Simulation summary

Formula & Symmetry & Functional & Remark & Result \\
\hline
chalcocyanite (CuSO$_4$) & - & r2SCAN & - & net magnetic moment 0.00 μB per formula unit \\
AgTiNbO$_5$ & Pnma, no. 62 & r2SCAN & - & magnetic moment 0.00 μB/formula unit \\
GaP3N6 & P6/mmm & r²SCAN+rVV10 & - & total magnetic moment 0.00 μB per formula unit \\
Ru6Co8CuAg & P1 & HSE06 & another spin order may be lower & net moment per formula unit 19.22 μB \\
IrCo$_7$ & R$\bar{3}$m, no. 166 & r2SCAN & another spin order may be lower & magnetic moment per formula unit 13.82 μB \\
RbLiWO$_4$ & P31c, no. 159 & r2SCAN & - & magnetic moment 0.00 μB/formula unit \\
Mg$_2$HfO$_4$ & Imma, no. 74 & r2SCAN & - & magnetic moment per formula unit 0.00 μB \\
LaNiO$_3$ & R$\bar{3}$c, no. 167 & TASK & - & total magnetic moment per formula unit 1.0 μB \\
K$_3$Mg$_2$F$_7$ & I4/mmm, no. 139 & PBE0 & - & magnetic moment 0.00 μB per formula unit \\
CsTiNbO$_5$ & Pnma, no. 62 & r²SCAN+rVV10 & - & total spin moment per formula unit 0.00 μB \\
BaMgPt & P4/nmm, no. 129 & r2SCAN & - & magnetic moment 0.00 μB/formula unit \\
B$_4$O$_5$S & Cc, no. 9 & PBE & - & net magnetic moment 0.00 μB/formula unit \\
Mg$_{19}$SbC$_2$ON$_7$S$_2$ & P6$_3$/mmc, no. 194 & r2SCAN & - & total spin moment per formula unit 0.00 μB \\
ecandrewsite (ZnTiO$_3$) & - & HSE06 & - & total spin moment 0.00 μB/formula unit \\
ZnAlAsS & R3m & r2SCAN & - & net magnetic moment 0.00 μB per formula unit \\
Co$_3$Ni$_3$Cd$_2$N$_2$ & Pmmm, no. 47 & AM05 & another spin order may be lower & total magnetic moment 2.96 μB per formula unit \\